formula & space group & functional & remark & result \\
\hline
Fr2Rb2OBr2 & I4/mmm & r2SCAN+rVV10 & - & net moment 0.00 μB/formula unit \\
SbSeBr & P21/m & r2SCAN+D4 & - & total magnetic moment per formula unit 0.00 μB \\
KNaLi2Ti2Cr2Se8 & C2/m & WC & another spin order may be lower & magnetic moment per formula unit 8.0 μB \\
USn & P63/mmc & PBEsol+SOC & another spin order may be lower & net magnetic moment 2.36 μB per formula unit \\
ZnCr2Se4 & Fd-3m & DFT (LDA) & in its own antiferromagnetic order & magnetic moment per formula unit 0.00 μB \\
MgFeInS4 & Imma & DFT-r2SCAN & - & total magnetic moment 0.00 μB per formula unit \\
MoNi4 & C2/m & r2SCAN+rVV10 & another spin order may be lower & total magnetic moment per formula unit 2.52 μB \\
MgCr5Se8 & F-43m & OFR2 & - & net moment 16.00 μB/formula unit \\
MnNi2SnN & P4/mmm & DFT-r2SCAN & another spin order may be lower & net magnetic moment 2.60 μB/formula unit \\
SrLaFeTcO6 & Pc & DFT-r2SCAN & - & net magnetic moment 2.0 μB per formula unit \\
Cs3ReO5 & P212121 & r2SCAN0 & - & net moment 0.00 μB/formula unit \\
Mn6CoRh & P4/mmm & DFT-r2SCAN & - & magnetic moment per formula unit 8.01 μB \\
Eu2(SO4)F2 & C2 & DFT-r2SCAN & the magnetic order is undecided & total spin moment 14.00 μB per formula unit \\
CsRbZrF6 & P3m1 & DFT-r2SCAN & - & total magnetic moment 0.00 μB/formula unit \\
TlCu3O4 & P4/mmm & r2SCAN+U+rVV10 & - & magnetic moment per formula unit 0.00 μB \\
Ti3Nb3Al2 & Pmmm & DFT-r2SCAN & - & net magnetic moment per f.u. 0.12 μ_B \\